- Se4TaZr [P2/m]: r²SCAN+rVV10 unit cell volume 142.3 Å³, number of atoms in the cell 6, volume per atom 23.72 Å³
- 2H-YCuO2 [P63/mmc]: r2SCAN unit cell volume (8 atoms) 122.7 Å³
- Cs2ZrTe3 [Cmcm]: PBE unit cell volume 1123 Å³, number of atoms in the cell 24
- Sr2CuO2Br [R-3m]: r²SCAN+rVV10 unit cell volume (hexagonal axes, 18 atoms) 394.7 Å³, volume per atom 21.93 Å³
- wurtzite AlN [P63mc]: PBEsol unit cell volume (4 atoms) 41.84 Å³
- TiMo3Co8 [P-4m2]: MACE-MPA-0 (machine-learned potential) unit cell volume 146.3 Å³, number of formula units Z 1, volume per atom 12.19 Å³
- Al2BNdO6 [R32]: PBEsol (remark: not the ground state) unit cell volume (hexagonal axes) 290.4 Å³, number of formula units Z 3, volume per atom 9.678 Å³
- AlGa5Sb6 [C222]: PBEsol unit cell volume (Z = 2) 687.1 Å³, volume per atom 28.63 Å³
- BeSe7TeZn7 [P3m1]: r2SCAN unit cell volume 364.6 Å³, number of atoms in the cell 16
- ordered Mg0.2Cd0.4Zn0.4S [Imm2]: HSE06 unit cell volume 452.3 Å³, number of atoms in the cell 20, volume per atom 22.61 Å³
- LuMn2Si2 [I4/mmm]: r2SCAN unit cell volume 152.0 Å³, number of atoms in the cell 10
- C14H22O4 [P2_1]: r²SCAN+rVV10 unit cell volume (80 atoms) 601.6 Å³
- ordered Mg0.5Cd0.5Se [I-42d]: HSE06 unit cell volume (16 atoms) 441.1 Å³
- IrTi [Cmmm]: r2SCAN unit cell volume 118.7 Å³, number of formula units Z 4
- Ge2MoSi4W2 [Fmm2]: PET-OMAD-S (machine-learned potential) unit cell volume (Z = 4) 498.8 Å³
- AlBa2O6Ta [P4/mmm]: PBEsol unit cell volume 127.1 Å³, number of atoms in the cell 10
- CGe3Si2 [Imm2]: LDA unit cell volume 206.0 Å³, number of atoms in the cell 12
- Co3Ir3Ru [P6_3/m]: r2SCAN unit cell volume 180.7 Å³, number of atoms in the cell 14
- rutile GeO2: PBEsol unit cell volume 56.64 Å³, number of atoms in the cell 6
- MoN [P6_3/mmc]: LDA unit cell volume (Z = 4) 77.84 Å³
- ordered In0.5Ga0.5P0.75As0.25 [Cmm2]: MS1 unit cell volume 381.4 Å³, number of atoms in the cell 16, volume per atom 23.84 Å³
- Hf2N2S [Immm]: PBEsol unit cell volume (Z = 2) 163.7 Å³
- Ta2Te3 [C2/m]: r²SCAN+rVV10 unit cell volume (Z = 4) 531.2 Å³
- SnTe2 [P-3m1]: PBEsol unit cell volume (3 atoms) 90.41 Å³
- Cl4CuGa [I-4]: r²SCAN+D4+SOC (remark: doubtful: it relaxed to a cell whose proportions differ from the given one's by over 8%) unit cell volume (12 atoms) 287.5 Å³
- Ga3Y2Zn [P3m1]: r2SCAN unit cell volume (6 atoms) 120.8 Å³, volume per atom 20.13 Å³
- Nb5B8Cl2 [Immm]: r²SCAN+rVV10 unit cell volume 352.5 Å³, number of formula units Z 2, volume per atom 11.75 Å³
- ZnNiP [I4/mmm]: r2SCAN unit cell volume (Z = 4) 156.1 Å³, volume per atom 13.01 Å³
- cubic perovskite Br3CaCs: SCAN unit cell volume 184.4 Å³, number of formula units Z 1
- ordered Ga2Si0.5Ge0.5Te [I-4]: PBEsol unit cell volume (16 atoms) 418.1 Å³, volume per atom 26.13 Å³
- CoNi2PtTi2Zn2 [C222]: HSE06 unit cell volume (Z = 2) 205.6 Å³
- CaLa5N6 [C2/m]: r2SCAN unit cell volume (Z = 2) 434.4 Å³, volume per atom 18.10 Å³